Cs2Pb2O3 (I2_13) was studied in r2SCAN+rVV10, where its net moment per formula unit equals 0.00 μB. Mg8Cd4Zn4SeS15 (Cm) was studied in r2SCANh, where its net moment per formula unit equals 0.00 μB. Within DFT (r2SCAN), Cu2AuO3 (P2/m) (remark: the magnetic order is undecided) is found to have a net moment per formula unit of 0.91 μB. Mg4Si2O7(NH2)(OH) (Cm) was studied in r2SCAN+rVV10, where its net moment per formula unit equals 0.00 μB.